First-principles data

We ran r2SCAN+U on O1-NiO2 in P-3m1, trigonal and found that its total magnetic moment is 0.00 μB per formula unit.

When SrLa2MnO6 in P63/mmc is calculated with r2SCAN+U, the magnetic moment is 0.00 μB per formula unit.

We ran DFT (r2SCAN) on triclinic ReZr7Hf8O32 in P1, triclinic (remark: the magnetic order is undecided) and found that its net magnetic moment is 3.00 μB per formula unit.

We ran DFT (r2SCAN) on orthorhombic NiPtFeMn in Pmmm, orthorhombic and found that its magnetic moment per formula unit is 0.00 μB.

We ran DFT (r2SCAN) on monoclinic VBO4 in C2/c, monoclinic and found that its net moment per formula unit is 0.00 μB.

When C15 Co2Ti is calculated with DFT (PBE) (remark: doubtful), the magnetic moment per formula unit is 1.00 μB.

We ran DFT (r2SCAN) on orthorhombic AlAgTe2 in Pmc21, orthorhombic and found that its net magnetic moment is 0.00 μB/formula unit.

We ran r2SCAN+U on PbCo7F16 in C2 and found that its total spin moment is 3.00 μB per formula unit.

When hexagonal ZnNi6Sc in P-6m2, hexagonal is calculated with rev-vdW-DF2 (remark: another spin order may be lower), the total magnetic moment per formula unit is 1.37 μB.

We ran DFT (r2SCAN) on BeAlO(PO4) in Pnma and found that its net moment per formula unit is 0.00 μB.

We ran DFT (PBEsol) on InFeIr2 in Fm-3m (remark: another spin order may be lower) and found that its magnetic moment per formula unit is 4.29 μB.

When NiLuO3 perovskite in P21/c, monoclinic is calculated with DFT (r2SCAN), the net magnetic moment is 1.0 μB/formula unit.

When trigonal AuKC3 in P-3m1, trigonal is calculated with r2SCAN+rVV10, the magnetic moment is 0.00 μB/formula unit.

When CaUF6 in P-6m2 is calculated with DFT (r2SCAN) (remark: the magnetic order is undecided), the net moment is 2.0 μB/formula unit.

When Rb5GdO4 in P21/m is calculated with DFT (r2SCAN) (remark: the magnetic order is undecided), the total magnetic moment is 7.0 μB per formula unit.

We ran r2SCAN+D4 on orthorhombic AsBrCl4 in Pmmn, orthorhombic and found that its net moment per formula unit is 0.00 μB.

We ran hybrid DFT (HSE06) on double perovskite MoMgBa2O6 and found that its net magnetisation is 0.00 μB per formula unit.

When rhombohedral AlCrSr3O6 in R-3c, rhombohedral is calculated with PBE+U, the magnetic moment per formula unit is 0.00 μB.

We ran DFT (r2SCAN) on Ti3Ta2Al3 in P63/mcm and found that its total spin moment is 0.00 μB per formula unit.

When tetragonal CuNpPO in P4/nmm, tetragonal is calculated with DFT (r2SCAN), the net magnetic moment is 0.00 μB per formula unit.

We ran r2SCAN+rVV10 on rhombohedral YCe3Cs4Se8 in R-3m, rhombohedral and found that its net moment is 1.00 μB/formula unit.

We ran r2SCAN+rVV10 on orthorhombic PbCsI3 in Cmcm, orthorhombic and found that its net moment is 0.00 μB/formula unit.

When NaY2RuO6 in P21/c is calculated with DFT (r2SCAN), the total spin moment is 0.00 μB/formula unit.

We ran DFT (PBEsol) on tetragonal TiMnCu2S4 in I-42m, tetragonal (remark: not the ground state) and found that its net moment per formula unit is 5.00 μB.